* MoSSe/WSi2N4 van der Waals heterostructure: r2SCAN+rVV10 with HSE06 band edges (remark: this method failed a lab check: barrier for holes) VBM of WSi2N4 relative to MoSSe -0.138 eV